Simulation summary

AgZn2AlO4 [I-42m], at 600 K by r2SCAN meta-GGA -> 3rd-order/2nd-order force ratio in percent for thermal displacements with classical statistics 28, percent 4-phonon contribution to τ⁻¹ of heat-carrying phonons 34, tunnelling contribution as a percentage of thermal conductivity 19